Computed values

Cmcm Fe3Al2Si4(001) on I41/amd LuVO4(100) | r²SCAN+rVV10 with HSE06 band edges (remark: this method failed a lab check: a barrier's change between two metals on one substrate) | Schottky barrier Φn: 0.45 eV | Schottky barrier Φp: 3.97 eV
Cs₂GdScSe₄ [No. 164] | r²SCAN+rVV10 | principal EFG component Vzz at the Cs site: -16.6 ×10²¹ V/m² | Cs-site field-gradient asymmetry parameter: 0.00 | absolute value of eQV_zz/h at the cesium nucleus: 1.38 MHz | highest Cs NQR frequency: 0.296 MHz | principal EFG component Vzz at the Gd site: 1.04 ×10²¹ V/m² | Gd-site field-gradient asymmetry parameter: 0.05
B₄P₃Sb [No. 121] | PBEsol (remark: doubtful: it relaxed to a cell whose proportions differ from the given one's by over 8%) | cell volume per atom: 12.9 Å^3/atom
Sc₆Sn₂BiTe₃ [No. 12] | r²SCAN+rVV10 | interband ε2 averaged over 800–2500 nm: 13
CsTi₃Te₃ [No. 176] | r²SCAN+rVV10 | cell volume per atom: 30.9 Å^3/atom
Pt₂Ge₅ [No. 15] | r2SCAN | shear modulus: 54.6 GPa | Young's modulus (Y): 143 GPa | negative ratio of transverse to axial strain: 0.31 | theoretical density: 10.1 g cm⁻³ | hydrostatic bulk modulus: 123 GPa | universal anisotropy: 1.5
NaCd₂Zn₂As₃ [No. 166] | r2SCAN | heat of formation: -0.34 eV atom⁻¹
Cd2ScNbO6 [P21/c] | r2SCAN | ⟨V_Bader⟩(Cd): 13.9 Å^3 | ⟨V_Bader⟩(Sc): 8.2 Å^3 | ⟨V_Bader⟩(Nb): 8.8 Å^3 | ⟨V_Bader⟩(O): 12.5 Å^3
MgCoO2 [P21/m], at 300 K | r²SCAN+U | upper cut-off frequency enclosing 50% of the integrated spectral thermal conductivity κ(ω): 92 cm^-1 | upper cut-off frequency enclosing 90% of the integrated spectral thermal conductivity κ(ω): 299 cm^-1
cubic KAlO₂ | r2SCAN | energy above hull (E_hull): 80 meV/atom | atomisation energy per atom: 5.26 eV atom⁻¹ | theoretical density: 2.56 g cm⁻³
Cs₂LiSbCl₆ [No. 225], (111) facet | r2SCAN | surface ionization potential: 5.71 eV
Ca₂MgP₂ [No. 36], at T = 600 K | r2SCAN | upper cut-off frequency enclosing 50% of the integrated spectral thermal conductivity κ(ω): 65 cm^-1 | upper cut-off frequency enclosing 90% of the integrated spectral thermal conductivity κ(ω): 194 cm^-1
PrTaO₄ [No. 14] | r2SCAN | effective mass of electrons at an angle of 5° to the crystallographic c axis: 0.60 m_0 | electron effective mass along b: 3.0 m_0 | me* at 5° from the (100) plane normal: 3.9 m_0
HgBeTe₂ [No. 26] | r²SCAN+rVV10 and r²SCAN | dominant Raman mode frequency: 134 cm^-1 | area percentage of the strongest Raman peak: 39 | scattering efficiency of the strongest Raman line: 6200 ×10⁻⁹ per cm per sr | combined scattering efficiency of all Raman-active modes: 16000 ×10⁻⁹ per cm per sr | Tr(ε∞)/3: 9.27
Ti₂ZnCdMg₄ [No. 123], (1+1) SL | r²SCAN+SOC (remark: not the ground state) | maximum spin magnetic moment on a single atom: 1.162 Bohr magnetons | maximum absolute site-resolved orbital moment m_orb: 0.031 Bohr magnetons
PbHf₃O₈ [No. 3] | r2SCAN | cell volume per atom: 12.6 Å^3/atom